Simulation summary

Within r2SCAN meta-GGA, a (001)-oriented surface of tetragonal Ag2BeSiSe4 (I-4) (outermost layer a half-occupied layer of AgBe, subsurface 2 Se, from the bulk band edges) is found to have a surface electron affinity χ of 4.26 eV.